Crystal  Symmetry  Method  Result
monoclinic PtInSi₂  P2₁/m  DFT-r2SCAN  volume of the unit cell (80 atoms) 1518 Å³; volume per atom 18.98 Å³
BaHfSb2O8  C2/m  MACE-MPA-0+D3(BJ) (machine-learned potential)  volume of the unit cell (24 atoms) 414.0 Å³; volume per atom 17.25 Å³
monoclinic ZrTi₂Ni₃PdAs₄  Pm  DFT-r2SCAN  volume of the unit cell (Z = 1) 173.4 Å³
orthorhombic MnSO₄  Pmn2₁  r2SCAN+U  volume of the unit cell (12 atoms) 138.8 Å³; volume per atom 11.57 Å³
orthorhombic Mn₃Zn₂Ge₅  Cmcm  DFT-r2SCAN  volume of the unit cell (Z = 4) 717.2 Å³
Pt2PdTe3Se3  P31m  HSE06+D3(BJ)  volume of the unit cell 187.0 Å³; number of formula units Z 1; volume per atom 20.78 Å³
monoclinic Na₂TaNbO₆  Pm  DFT-PBEsol  volume of the unit cell 123.3 Å³; number of formula units Z 1
SrSeO4  P21/c  LAK  volume of the unit cell (Z = 4) 352.6 Å³
trigonal Ta₂RuV₂N₅  P3m1  DFT-r2SCAN  volume of the unit cell (Z = 1) 98.33 Å³
cubic Li₃Cd  Fm3̄m  PET-OMat-S (machine-learned potential)  volume of the unit cell (Z = 4) 292.0 Å³; volume per atom 18.25 Å³
tetragonal AuAlO₂  P4/mmm  DFT (LDA)  volume of the unit cell (Z = 1) 47.76 Å³; volume per atom 11.94 Å³
monoclinic Cd₄STe₃  Pm  DFT-PBEsol  volume of the unit cell 236.9 Å³; number of formula units Z 1